Computed values

| crystal | symmetry | method | result |
|---|---|---|---|
| IrAgBi6 | C2/m | r2SCAN+rVV10 | minimum Ir–Bi interatomic distance 2.72 Å; minimum Ag–Bi interatomic distance 2.84 Å |
| K$_{2}$SeBr$_{6}$ | Fm$\bar{3}$m, cubic | r2SCAN+rVV10 | minimum Se–Br interatomic distance 2.57 Å; minimum K–Br interatomic distance 3.66 Å |
| Ba$_{2}$CdUO$_{6}$ | C2/m, monoclinic | DFT (r2SCAN) | minimum U–O interatomic distance 2.08 Å; minimum Cd–O interatomic distance 2.29 Å; minimum Ba–O interatomic distance 2.69 Å |
| Ag$_{2}$SeS | Cm, monoclinic | DFT (r2SCAN) | minimum Ag–S interatomic distance 2.46 Å; minimum Ag–Se interatomic distance 2.55 Å |